First-principles data

Crystal, Space group, Theory, Result
HfV3B8, P6/mmm, r2SCAN meta-GGA, density 6.986 g/cm³; mean distance to the nearest neighbour 1.946 Å; lattice constant a 3.027 Å; lattice constant c 12.52 Å; mean distance from the Hf site to its 12 nearest neighbours 2.482 Å
CuMg4O5, I4/mmm, r2SCAN meta-GGA, density 4.30 g/cm³; energy above competing phases 38 meV/atom; cohesive energy 4.99 eV/atom; states at Fermi level 0.09 per eV per atom
Hf3AlB4, P-6m2, r2SCAN meta-GGA, density 10.15 g/cm³; energy above competing phases 35 meV/atom; cohesive energy 6.82 eV/atom; states at Fermi level 0.26 per eV per atom
La2Ir3Ga, R-3m, r2SCAN meta-GGA, density 13.36 g/cm³; mean distance to the nearest neighbour 2.745 Å; lattice constant a 5.708 Å; lattice constant c 12.22 Å; mean distance from the La site to its 16 nearest neighbours 3.246 Å
SmMn6Sn4Ge2, P6/mmm, r2SCAN meta-GGA, density 7.73 g/cm³; energy above competing phases 23 meV/atom; states at Fermi level 0.56 per eV per atom
Te2Se, P63mc, vdW-DF-cx, density 6.35 g/cm³; energy above competing phases 43 meV/atom
Zn16Hf7OsO32, C2/m, r2SCANh, density 7.08 g/cm³; energy above competing phases 73 meV/atom
Ge5Te6, R-3m, rev-vdW-DF2, density 6.22 g/cm³; energy above competing phases 16 meV/atom; states at Fermi level 0.59 per eV per atom